Simulation summary

cubic NbN (space group Fm-3m) | r2SCAN | unit cell volume: 85.60 Å³ | number of formula units Z: 4